DFT results

compound & space group & theory & remark & result \\
\hline
BaPdO3 & P63cm, no. 185 & r²SCAN & - & highest phonon frequency 618 cm-1; highest longitudinal phonon frequency at gamma 617 cm-1; mean phonon frequency 323 cm-1; Debye temperature of the mean phonon frequency 619 K; widest phonon gap 29 cm-1; zero point energy 60.0 meV/atom \\
Hg2As3Br & C2/c & r2SCAN+rVV10 & - & highest phonon frequency 274 cm-1; mean phonon frequency 125 cm-1; Debye temperature of the mean phonon frequency 239 K; widest phonon gap 27 cm-1; zero point energy 23.2 meV/atom; isochoric specific heat at 298 K 0.203 J/(g K) \\
La2AgCuO2Te2 & P-4m2 & r²SCAN & - & highest phonon frequency 504 cm-1; highest longitudinal phonon frequency at gamma 504 cm-1; mean phonon frequency 161 cm-1; Debye temperature of the mean phonon frequency 309 K; widest phonon gap 59 cm-1; zero point energy 30.0 meV/atom \\
CsSbO(OH)4 & P-1, no. 2 & r²SCAN & - & highest phonon frequency 3700 cm-1; highest longitudinal phonon frequency at gamma 3700 cm-1; mean phonon frequency 821 cm-1; Debye temperature of the mean phonon frequency 1576 K; widest phonon gap 2149 cm-1; zero point energy 152.8 meV/atom \\
AgZn2GaSe4 & I-42m & r²SCAN & - & highest phonon frequency 268 cm-1; highest longitudinal phonon frequency at gamma 268 cm-1; mean phonon frequency 146 cm-1; Debye temperature of the mean phonon frequency 280 K; widest phonon gap 13 cm-1; zero point energy 27.1 meV/atom \\
Cr4SnS8 & F-43m & r²SCAN & may be too low, without LO-TO splitting & highest phonon frequency 390 cm-1 \\
CuBeGaSe3 & Cm, no. 8 & r²SCAN & - & highest phonon frequency 532 cm-1; highest longitudinal phonon frequency at gamma 532 cm-1; mean phonon frequency 207 cm-1; Debye temperature of the mean phonon frequency 397 K; widest phonon gap 130 cm-1; zero point energy 38.5 meV/atom \\
TaCrP & Pnma, no. 62 & r²SCAN & - & highest phonon frequency 437 cm-1; mean phonon frequency 255 cm-1; Debye temperature of the mean phonon frequency 489 K; widest phonon gap 39 cm-1; zero point energy 47.4 meV/atom; isochoric specific heat at 298 K 0.246 J/(g K) \\
YbBi2O4Cl & P4/mmm, no. 123 & r²SCAN & - & highest phonon frequency 599 cm-1; mean phonon frequency 260 cm-1; Debye temperature of the mean phonon frequency 499 K; widest phonon gap 0 cm-1; zero point energy 48.4 meV/atom; isochoric specific heat at 298 K 0.246 J/(g K) \\
ZnCo2SbO6 & P1 & r2SCAN+U & - & highest phonon frequency 687 cm-1; highest longitudinal phonon frequency at gamma 687 cm-1; mean phonon frequency 356 cm-1; Debye temperature of the mean phonon frequency 682 K; widest phonon gap 0 cm-1; zero point energy 66.1 meV/atom \\
α-RbN3 & I4/mcm, no. 140 & r²SCAN & - & highest phonon frequency 2157 cm-1; highest longitudinal phonon frequency at gamma 2157 cm-1; mean phonon frequency 474 cm-1; Debye temperature of the mean phonon frequency 910 K; widest phonon gap 737 cm-1; zero point energy 88.2 meV/atom \\
KSi2N3 & Cmc21 & r²SCAN & - & highest phonon frequency 1284 cm-1; highest longitudinal phonon frequency at gamma 1284 cm-1; mean phonon frequency 522 cm-1; Debye temperature of the mean phonon frequency 1001 K; widest phonon gap 170 cm-1; zero point energy 97.1 meV/atom \\
CaGe(BO3)2 & R-3 & r²SCAN & - & highest phonon frequency 1413 cm-1; highest longitudinal phonon frequency at gamma 1413 cm-1; mean phonon frequency 554 cm-1; Debye temperature of the mean phonon frequency 1063 K; widest phonon gap 250 cm-1; zero point energy 103.0 meV/atom \\
ScIn2CrO6 & R3, no. 146 & r2SCAN+U & - & highest phonon frequency 674 cm-1; highest longitudinal phonon frequency at gamma 663 cm-1; mean phonon frequency 357 cm-1; Debye temperature of the mean phonon frequency 685 K; widest phonon gap 35 cm-1; zero point energy 66.4 meV/atom \\
CaMn2PN & Cmcm, no. 63 & r²SCAN & - & highest phonon frequency 796 cm-1; highest longitudinal phonon frequency at gamma 796 cm-1; mean phonon frequency 272 cm-1; Debye temperature of the mean phonon frequency 522 K; widest phonon gap 306 cm-1; zero point energy 50.6 meV/atom \\
C8H4N2O2 & P21/c, no. 14 & r2SCAN+rVV10 & - & highest phonon frequency 3222 cm-1; highest longitudinal phonon frequency at gamma 3222 cm-1; mean phonon frequency 1022 cm-1; Debye temperature of the mean phonon frequency 1961 K; widest phonon gap 1537 cm-1; zero point energy 190.1 meV/atom \\